Computed values

Ce1 O9 Rb3 U2 [No. 156] | r2SCAN+U | net spin moment with SOC: 0.94 μB per formula unit
K4CdAsP [P21/m], (10-2) surface | r²SCAN | E_surf: 0.25 J/m²
Cl2 I4 Rb2 Th1 [No. 12] | HSE | calculated minimum vertical gap between the valence and conduction bands: 4.11 eV | calculated energy gap including spin-orbit interaction: 3.93 eV | calculated minimum vertical band gap in the presence of SOC: 4.01 eV
Al1 As1 P1 Tl1 [No. 115] | r²SCAN | direction-averaged hole mass mh (harmonic mean): 0.110 m0
As3 Ge2 P1 Zn2 [No. 5], at 600 K | r²SCAN | grain-interior phonon thermal conductivity parallel to a at 100 nm grain size: 4.3 W/m-K | b-axis κph within one 100 nm crystallite: 4.7 W/m-K | single-grain lattice thermal conductivity κl (c axis, 100 nm grain): 4.5 W/m-K
Fe8 Sc1 Ta3 [No. 160] | r²SCAN | mean atoms-in-molecules (AIM) basin volume for Sc: 10.0 Å³ | mean atoms-in-molecules (AIM) basin volume for Ta: 15.9 Å³ | mean atoms-in-molecules (AIM) basin volume for Fe: 13.2 Å³
As2 Pd2 Sr1 [No. 139] | PET-OMAD-S (machine-learned potential) | cell volume per atom: 19.5 Å^3/atom
HfPt [Pnma] | r²SCAN | reflectance (λ = 450 nm): 45 % | reflectance (λ = 550 nm): 51 % | reflectance (λ = 633 nm): 47 % | reflectance (λ = 650 nm): 47 %